First-principles data

compound; symmetry; functional; result
PrHg(111) (Pm-3m) on PbO(100) (Pbcm); -; r²SCAN+rVV10; "minimum atom–atom distance between film and substrate 2.42 Å; interfacial dipole 0.0859 eV"
Sc3RhGa3; C2/m; r2SCAN; "4p-projected electron count per Ga site in the occupied bands 2.6; band center ε_4p − E_F of occupied Ga states -2.35 eV"
C4H8Br4STe; P-1; r²SCAN+rVV10; "2p-projected electron count per C site in the occupied bands 3.2; 1s-projected electron count per H site in the occupied bands 0.7; band center ε_1s − E_VBM of occupied H states -4.97 eV; 5s-projected electron count per Te site in the occupied bands 2.0; band center ε_5s − E_VBM of occupied Te states -11.17 eV; 5p-projected electron count per Te site in the occupied bands 2.9"
Hf8Zn2C3N3; P-3m1; r2SCAN; calculated E_g^SOC 0.00 eV